Calculated properties

crystal	symmetry	system	functional	remark	formation energy (EF = Eg/2) [eV]
baddeleyite-type TiO2	P21/c	O vacancy, site 4e at 0.44 0.18 0.65, in the growth that favours it most	r²SCAN with HSE06 band edges	further charges may be stable	-0.45
Cu2CdSnSe2S2	Fmm2	Cd vacancy, in the growth that favours it most	r²SCAN with HSE06 band edges	-	1.30
Pr2(HPO3)3·H2O	No. 14	native H interstitial, Δμ from equilibrium with the host's decomposition products	r²SCAN with HSE06 band edges	-	0.79
Bi6ZnO7(PO4)2	No. 5	Er on the Bi site, 4c site at fractional coordinates (0.03, 0.54, 0.74), growth optimized for forming this defect	r²SCAN with HSE06 band edges	-	0.66
CuAlSnSe4	No. 82	antisite Sn on the Cu sublattice, defect formation energy minimized over growth conditions	r²SCAN+rVV10 with HSE06 band edges	further charges may be stable	1.67
GaAl3N4	No. 215	missing N atom, defect formation energy minimized over growth conditions	r²SCAN with HSE06 band edges	-	2.79
Zn2TeSe	P-4m2	Tb on Zn's site, in the growth that favours it most	r²SCAN+rVV10 with HSE06 band edges	further charges may be stable	1.53
rock-salt CaS	Fm-3m	La on Ca's site, in the growth that favours it most	r²SCAN with HSE06 band edges	-	-0.81